crystal, symmetry, theory, remark, result
GaAlTeSSe, P1, SCAN+rVV10, -, conventional cell volume (Z = 2) 259.3 Å³; volume per atom 25.93 Å³
InGaN2, Pmc21, PBEsol, -, conventional cell volume (8 atoms) 106.4 Å³
RbAuSnPo3, P4cc, r2SCAN+rVV10, -, conventional cell volume (48 atoms) 1798 Å³
Cl2O3, P21, r2SCAN+D4, -, conventional cell volume (10 atoms) 182.3 Å³
lithium oxide (Li2O), P42/mnm, PBEsol, -, conventional cell volume 56.36 Å³; number of formula units Z 2; volume per atom 9.394 Å³
LiZrNbAg, Pmm2, r2SCAN, -, conventional cell volume (Z = 2) 144.8 Å³
Mg2AsF, R3m, PBE, -, conventional cell volume (hexagonal axes) 229.0 Å³; number of formula units Z 3
Cu8Ga7NbO16, P1, r2SCAN, -, conventional cell volume 383.4 Å³; number of formula units Z 1
LaPtGe2, Cmcm, HSEsol, -, conventional cell volume 327.8 Å³; number of formula units Z 4; volume per atom 20.49 Å³
Zn2Mn2AsSb, P4mm, PBEsol, -, conventional cell volume (6 atoms) 92.98 Å³; volume per atom 15.50 Å³
Mn3FeNi4, P4/mmm, PBEsol, -, conventional cell volume 92.67 Å³; number of formula units Z 1
CaAl2Se2Te2, Cccm, mBEEF, -, conventional cell volume 831.8 Å³; number of atoms in the cell 28; volume per atom 29.71 Å³
UPd2Al3, P6/mmm, PBEsol, not the ground state, conventional cell volume (6 atoms) 102.4 Å³; volume per atom 17.06 Å³
Ge3F8, P21/c, r2SCAN+rVV10, -, conventional cell volume 286.4 Å³; number of formula units Z 2; volume per atom 13.02 Å³
Pb2CdTe3, P-3m1, PBEsol, -, conventional cell volume 187.1 Å³; number of formula units Z 1
Sr6ZrO8, Fm-3m, MACE-MPA-0 (machine-learned potential), -, conventional cell volume 1069 Å³; number of formula units Z 4; volume per atom 17.81 Å³